compound, space group, system, method, remark, result
ScZrRu2, P4/mmm, -, OFR2, -, ΔEf -0.65 eV/atom
Sr4In2Ga, R-3m, "(10-11) surface, 4.8 Å film", r2SCAN, -, average nearest-neighbor distance 3.269 Å; film thickness measured between the outermost atomic centers 3.772 Å; shortest interatomic distance 3.241 Å
La3LuO6, Cm, -, r²SCAN+D4, -, V/N 15.4 Å³/atom
Pm2Br5, No. 11, -, r²SCAN+rVV10, 4f levels left out, calculated smallest valence-to-conduction band separation at the same k-point 0.76 eV